Calculated properties

| crystal | space group | system | theory | remark | result |
|---|---|---|---|---|---|
| Au2O3 | Fdd2 | interstitial Au | HSE06 | - | E(2+/1+) - E_VBM 0.38 eV; E_CBM - E(2+/1+) 2.14 eV |
| BaBiSbO6 | P-31c | F on O's site | HSE06 | further charges may be stable | E(1+/0) - E_VBM 2.52 eV; E_CBM - E(1+/0) 0.84 eV; E(0/1-) - E_VBM 2.84 eV; E_CBM - E(0/1-) 0.52 eV |
| ZnAg₂GeSe₄ | I-4 | H interstitial | HSE06 | - | E(1+/0) - E_VBM 1.25 eV; E_CBM - E(1+/0) 0.01 eV |
| olivine-type Ca₂SiSe₄ | - | vacant Se site, Wyckoff 8d, x = 0.17, y = 0.54, z = 0.26 | HSE06 | further charges may be stable | E(2+/1+) - E_VBM 1.17 eV; E_CBM - E(2+/1+) 2.28 eV; E(1+/0) - E_VBM 1.36 eV; E_CBM - E(1+/0) 2.10 eV |
| defect chalcopyrite Ga₂ZnSe₄ | I-4 | Li substituting for Zn | DD-RSH-CAM | further charges may be stable | E(0/1-) - E_VBM 0.41 eV; E_CBM - E(0/1-) 2.58 eV |
| orthorhombic Sb2Se3 | Pnma | Ge on Sb's site, site 4c at 0.36 0.25 0.96 | DD-RSH-CAM | - | E(1+/1-) - E_VBM 0.56 eV; E_CBM - E(1+/1-) 0.83 eV |
| Ca4Nb2O9 | P21/c | Ca vacancy, site 4e at 0.41 0.05 0.16 | HSE06 | further charges may be stable; By its imaginary polar vibration the perfect crystal would distort at 0 K, and these numbers are for the undistorted form | E(4+/2+) - E_VBM 0.67 eV; E_CBM - E(4+/2+) 3.93 eV; E(2+/2-) - E_VBM 1.55 eV; E_CBM - E(2+/2-) 3.05 eV |
| amorphous Nb2O5 | - | N on O's site, mean over sites | HSE06 | this method failed its lab check; a learned potential made the glass | E(1+/0) - E_VBM 3.01 eV; E_CBM - E(1+/0) 1.30 eV; E(0/1-) - E_VBM 1.72 eV; E_CBM - E(0/1-) 2.59 eV; E(1+/1-) - E_VBM 2.37 eV; E_CBM - E(1+/1-) 1.95 eV |
| wurtzite AlN | P6₃mc | vacant N site adjacent to Be substituting for Al | HSE06 | at or just beyond a band edge in HSE06 | E(1-/2-) - E_VBM 5.64 eV; E_CBM - E(1-/2-) -0.04 eV |
| SrBi2O6 | P-31m | Li on Sr's site | DD-RSH-CAM | - | E(3+/0) - E_VBM 2.33 eV; E_CBM - E(3+/0) 1.74 eV; E(0/1-) - E_VBM 2.67 eV; E_CBM - E(0/1-) 1.40 eV |
| GaZnAsS | R3m | Li substituting for Zn | r²SCAN with HSE06 band edges | - | E(0/1-) - E_VBM 0.04 eV; E_CBM - E(0/1-) 1.87 eV |
| schafarzikite-type MgSb₂O₄ | - | Al substituting for Mg | r²SCAN with HSE06 band edges | - | E(1+/0) - E_VBM 3.27 eV; E_CBM - E(1+/0) 0.15 eV |
| lanthanum zinc palladium oxide (La₂ZnPdO₆) | P2₁/c | N substituting for O, atomic position 4e: 0.26, 0.71, 0.04 | DD-RSH-CAM | - | E(1+/0) - E_VBM 1.55 eV; E_CBM - E(1+/0) 2.11 eV; E(0/1-) - E_VBM 2.48 eV; E_CBM - E(0/1-) 1.18 eV |
| 2H-SnS₂ | P-3m1 | N substituting for S | HSE06 | - | E(0/1-) - E_VBM 1.36 eV; E_CBM - E(0/1-) 0.96 eV |
| beta-Si₃N₄ | P6₃/m | Ir substituting for Si | r²SCAN with HSE06 band edges | - | E(2+/1+) - E_VBM 0.10 eV; E_CBM - E(2+/1+) 5.67 eV; E(1+/0) - E_VBM 1.79 eV; E_CBM - E(1+/0) 3.98 eV; E(0/1-) - E_VBM 2.91 eV; E_CBM - E(0/1-) 2.86 eV |
| stannite Cu2HgGeS4 | I-42m | interstitial H | r²SCAN with HSE06 band edges | - | E(1+/0) - E_VBM 1.08 eV; E_CBM - E(1+/0) 0.01 eV |
| Cu₄KAsS₄ | P2₁ | H interstitial | r²SCAN with HSE06 band edges | - | E(1+/1-) - E_VBM 1.12 eV; E_CBM - E(1+/1-) 1.13 eV |
| SiC₂N₄ | Pn-3m | P substituting for Si | r²SCAN with HSE06 band edges | The perfect crystal gains by a distortion that a defect or a carrier set off in another calculation, so it is probably unstable at 0 K, and these numbers are for the undistorted form | E(1+/1-) - E_VBM 3.45 eV; E_CBM - E(1+/1-) 2.11 eV |
| rutile SnO₂ | - | Zn substituting for Sn adjacent to Ta substituting for Sn | PBE0 | - | E(1+/0) - E_VBM 0.82 eV; E(0/1-) - E_VBM 1.29 eV |
| hafnium rhodium iridium arsenide (Hf₂RhIrAs₂) | Pm | Se substituting for As, Wyckoff 1b, (x, y, z) = (0.12, 0.5, 0.88) | r²SCAN with HSE06 band edges | - | E(1+/0) - E_VBM 0.56 eV; E_CBM - E(1+/0) 0.00 eV |
| ordered Sr₀.₅Ca₁.₅Ge | Pmc2₁ | Li substituting for Sr | DD-RSH-CAM | - | E(0/1-) - E_VBM 0.01 eV; E_CBM - E(0/1-) 0.75 eV |
| LuBiO3 | Pnma | interstitial O | HSE06 | further charges may be stable | E(0/2-) - E_VBM 1.01 eV; E_CBM - E(0/2-) 2.95 eV |
| ThNBr | P4/nmm | native Th interstitial | HSE06 | - | E(4+/3+) - E_VBM 1.22 eV; E_CBM - E(4+/3+) 2.41 eV; E(3+/1+) - E_VBM 2.20 eV; E_CBM - E(3+/1+) 1.43 eV; E(1+/0) - E_VBM 2.58 eV; E_CBM - E(1+/0) 1.04 eV |
| Ca₃BN₃ | P4/mmm | native Ca interstitial | r²SCAN with HSE06 band edges | further charges may be stable | E(2+/1+) - E_VBM 1.23 eV; E_CBM - E(2+/1+) 0.09 eV |